First-principles data

| Formula | Space group | Functional | Unit cell volume (Z = 2) [Å³] | Volume per atom [Å³] |
|---|---|---|---|---|
| iridium monoboride | P6₃/mmc, No. 194 | r2SCAN | 41.64 | 10.41 |